r2SCAN+rVV10 gives ScInS3 (space group Cmc21) an In NQCC (absolute value) of 191 MHz and an In NQR frequency ν_NQR (highest line) of 31.3 MHz.
r²SCAN predicts that NaMnSeS (space group Pmmn) has an average volume of sodium atoms by Bader partitioning of 9.2 Å3, an average volume of manganese atoms by Bader partitioning of 11.1 Å3, an average volume of selenium atoms by Bader partitioning of 34.4 Å3 and an average volume of sulfur atoms by Bader partitioning of 26.2 Å3.